{"compound": "K2PdC2", "space_group": "P-3m1, No. 164", "method": "r2SCAN meta-GGA", "highest phonon frequency [cm-1]": 1869, "mean phonon frequency [cm-1]": 312, "Debye temperature of the mean phonon frequency [K]": 598, "widest phonon gap [cm-1]": 1268, "zero point energy [meV/atom]": 58.0, "isochoric specific heat at 298 K [J/(g K)]": 0.501}
{"compound": "Ba2ZnS3", "space_group": "Pnma, No. 62", "method": "r2SCAN+rVV10", "highest phonon frequency [cm-1]": 320, "highest longitudinal phonon frequency at gamma [cm-1]": 320, "mean phonon frequency [cm-1]": 159, "Debye temperature of the mean phonon frequency [K]": 306, "widest phonon gap [cm-1]": 20, "zero point energy [meV/atom]": 29.7}
{"compound": "Y3NiAl3Ge2", "space_group": "P-62m, No. 189", "method": "r2SCAN meta-GGA", "highest phonon frequency [cm-1]": 337, "mean phonon frequency [cm-1]": 182, "Debye temperature of the mean phonon frequency [K]": 350, "widest phonon gap [cm-1]": 39, "zero point energy [meV/atom]": 33.9, "isochoric specific heat at 298 K [J/(g K)]": 0.379}
{"compound": "Cu2O(AsO4)", "space_group": "Pnnm, No. 58", "method": "r2SCAN meta-GGA", "remark": "has imaginary modes; may be too low, without LO-TO splitting", "highest phonon frequency [cm-1]": 839}
{"compound": "SrPdGa3", "space_group": "Cmcm, No. 63", "method": "r2SCAN meta-GGA", "highest phonon frequency [cm-1]": 218, "mean phonon frequency [cm-1]": 132, "Debye temperature of the mean phonon frequency [K]": 253, "widest phonon gap [cm-1]": 8, "zero point energy [meV/atom]": 24.5, "isochoric specific heat at 298 K [J/(g K)]": 0.298}
{"compound": "AgScHfS4", "space_group": "Imma", "method": "r2SCAN meta-GGA", "highest phonon frequency [cm-1]": 371, "mean phonon frequency [cm-1]": 200, "Debye temperature of the mean phonon frequency [K]": 384, "widest phonon gap [cm-1]": 9, "zero point energy [meV/atom]": 37.3, "isochoric specific heat at 298 K [J/(g K)]": 0.346}
{"compound": "TlBa2(OH)7", "space_group": "C2/c", "method": "r2SCAN meta-GGA", "highest phonon frequency [cm-1]": 3779, "highest longitudinal phonon frequency at gamma [cm-1]": 3779, "mean phonon frequency [cm-1]": 820, "Debye temperature of the mean phonon frequency [K]": 1573, "widest phonon gap [cm-1]": 2113, "zero point energy [meV/atom]": 152.5}
{"compound": "Cu2NiGeO4", "space_group": "P2/m, No. 10", "method": "r2SCAN+U", "highest phonon frequency [cm-1]": 774, "highest longitudinal phonon frequency at gamma [cm-1]": 742, "mean phonon frequency [cm-1]": 361, "Debye temperature of the mean phonon frequency [K]": 692, "widest phonon gap [cm-1]": 17, "zero point energy [meV/atom]": 67.1}
{"compound": "low-temperature phase MnBi", "method": "r2SCAN meta-GGA", "highest phonon frequency [cm-1]": 205, "mean phonon frequency [cm-1]": 110, "Debye temperature of the mean phonon frequency [K]": 211, "widest phonon gap [cm-1]": 35, "zero point energy [meV/atom]": 20.4, "isochoric specific heat at 298 K [J/(g K)]": 0.184, "experiment": "Debye temperature = 145 K (low-temperature phase (LTP), calorimetric, approximate, from 1.2-10 K heat capacity)"}
{"compound": "Cs2Al2As2O7", "space_group": "Imm2", "method": "r2SCAN meta-GGA", "highest phonon frequency [cm-1]": 965, "highest longitudinal phonon frequency at gamma [cm-1]": 965, "mean phonon frequency [cm-1]": 360, "Debye temperature of the mean phonon frequency [K]": 691, "widest phonon gap [cm-1]": 52, "zero point energy [meV/atom]": 67.0}
{"compound": "Cu2FeF6", "space_group": "P21/c, No. 14", "method": "r2SCAN+U", "highest phonon frequency [cm-1]": 523, "mean phonon frequency [cm-1]": 255, "Debye temperature of the mean phonon frequency [K]": 488, "widest phonon gap [cm-1]": 18, "zero point energy [meV/atom]": 47.3, "isochoric specific heat at 298 K [J/(g K)]": 0.654}
{"compound": "Ba4In2Te2Se5", "space_group": "P4/mbm, No. 127", "method": "r2SCAN+rVV10", "highest phonon frequency [cm-1]": 242, "mean phonon frequency [cm-1]": 105, "Debye temperature of the mean phonon frequency [K]": 201, "widest phonon gap [cm-1]": 36, "zero point energy [meV/atom]": 19.5, "isochoric specific heat at 298 K [J/(g K)]": 0.221}
{"compound": "C8H4O4Sn", "space_group": "C2, No. 5", "method": "r2SCAN+rVV10", "highest phonon frequency [cm-1]": 3208, "mean phonon frequency [cm-1]": 930, "Debye temperature of the mean phonon frequency [K]": 1784, "widest phonon gap [cm-1]": 1515, "zero point energy [meV/atom]": 172.9, "isochoric specific heat at 298 K [J/(g K)]": 0.666}
{"compound": "AgMnSnS4", "space_group": "Imma, No. 74", "method": "r2SCAN meta-GGA", "remark": "may be too low, without LO-TO splitting", "highest phonon frequency [cm-1]": 361}
{"compound": "Be2GeSiP4", "space_group": "I-4, No. 82", "method": "r2SCAN meta-GGA", "highest phonon frequency [cm-1]": 617, "highest longitudinal phonon frequency at gamma [cm-1]": 617, "mean phonon frequency [cm-1]": 360, "Debye temperature of the mean phonon frequency [K]": 691, "widest phonon gap [cm-1]": 56, "zero point energy [meV/atom]": 67.0}
{"compound": "Ga(IO3)3", "space_group": "P63, No. 173", "method": "r2SCAN meta-GGA", "highest phonon frequency [cm-1]": 843, "highest longitudinal phonon frequency at gamma [cm-1]": 843, "mean phonon frequency [cm-1]": 356, "Debye temperature of the mean phonon frequency [K]": 684, "widest phonon gap [cm-1]": 156, "zero point energy [meV/atom]": 66.3}
{"compound": "SmRh4B4", "space_group": "P42/nmc, No. 137", "method": "r2SCAN meta-GGA", "highest phonon frequency [cm-1]": 735, "mean phonon frequency [cm-1]": 286, "Debye temperature of the mean phonon frequency [K]": 549, "widest phonon gap [cm-1]": 151, "zero point energy [meV/atom]": 53.2, "isochoric specific heat at 298 K [J/(g K)]": 0.308}
{"compound": "ScIn(BO3)2", "space_group": "R-3, No. 148", "method": "r2SCAN meta-GGA", "highest phonon frequency [cm-1]": 1386, "highest longitudinal phonon frequency at gamma [cm-1]": 1386, "mean phonon frequency [cm-1]": 531, "Debye temperature of the mean phonon frequency [K]": 1018, "widest phonon gap [cm-1]": 281, "zero point energy [meV/atom]": 98.7}
{"compound": "stibivanite-2O (VSb2O5)", "method": "r2SCAN+U", "highest phonon frequency [cm-1]": 1034, "highest longitudinal phonon frequency at gamma [cm-1]": 1019, "mean phonon frequency [cm-1]": 353, "Debye temperature of the mean phonon frequency [K]": 676, "widest phonon gap [cm-1]": 262, "zero point energy [meV/atom]": 65.6}
{"compound": "perovskite CsCdF3", "method": "r2SCAN meta-GGA", "highest phonon frequency [cm-1]": 470, "highest longitudinal phonon frequency at gamma [cm-1]": 429, "mean phonon frequency [cm-1]": 173, "Debye temperature of the mean phonon frequency [K]": 332, "widest phonon gap [cm-1]": 35, "zero point energy [meV/atom]": 32.2, "experiment": "Debye temperature = 284.2 K (perovskite (cubic), 298 K, from elastic constants, from room-temperature elastic constants, Hill average)"}
{"compound": "4H-SiC", "method": "r2SCAN meta-GGA", "highest phonon frequency [cm-1]": 978, "highest longitudinal phonon frequency at gamma [cm-1]": 978, "mean phonon frequency [cm-1]": 602, "Debye temperature of the mean phonon frequency [K]": 1156, "widest phonon gap [cm-1]": 109, "zero point energy [meV/atom]": 112.0, "experiment": "Debye temperature = 1300 K (4H, 300 K); SiC (3C, F-43m): zone-centre LO phonon = 972.7 cm⁻¹ (Raman scattering)"}
{"compound": "NdOF", "space_group": "Pnma, No. 62", "method": "r2SCAN meta-GGA", "highest phonon frequency [cm-1]": 588, "highest longitudinal phonon frequency at gamma [cm-1]": 588, "mean phonon frequency [cm-1]": 266, "Debye temperature of the mean phonon frequency [K]": 511, "widest phonon gap [cm-1]": 45, "zero point energy [meV/atom]": 49.5}
{"compound": "BiAl2Te4", "space_group": "P4/nnc", "method": "r2SCAN+rVV10", "highest phonon frequency [cm-1]": 371, "mean phonon frequency [cm-1]": 145, "Debye temperature of the mean phonon frequency [K]": 279, "widest phonon gap [cm-1]": 110, "zero point energy [meV/atom]": 27.0, "isochoric specific heat at 298 K [J/(g K)]": 0.213}
{"compound": "BaZnV2O7", "space_group": "P21/c", "method": "r2SCAN meta-GGA", "highest phonon frequency [cm-1]": 990, "highest longitudinal phonon frequency at gamma [cm-1]": 990, "mean phonon frequency [cm-1]": 370, "Debye temperature of the mean phonon frequency [K]": 709, "widest phonon gap [cm-1]": 176, "zero point energy [meV/atom]": 68.7}